Calculated properties

Q: What does r2SCAN give for CsGaHP3O10 [C2]?
A: The maximum clamped-ion Pockels coefficient is 0.39 pm/V.

Task: estimate the HSE06 result for LaZrCu2Sb2 (lanthanum zirconium copper antimonide) [P-3m1] (remark: without LO-TO splitting).
Answer: highest phonon wavenumber at q = 0 (without LO–TO splitting) 232 cm^-1

Task: estimate the r2SCAN result for As2O5 [P41212].
Answer: minimum arsenic–oxygen bond distance d_min 1.68 angstrom

Task: estimate the HSE06 result for intermetallic BaSr3Zn2 [P4mm] (uniaxial strain ∥ [001]: +2%).
Answer: minimum optical phonon frequency ω_min at the Γ point (imaginary modes negative) 28.32 cm^-1